Simulation summary

compound, symmetry, functional, energy above hull [meV/atom], cohesive energy [eV/atom], density [g/cm³]
C5H8NO3PS, "P21/c, #14", r²SCAN+rVV10, 135, 4.63, 1.69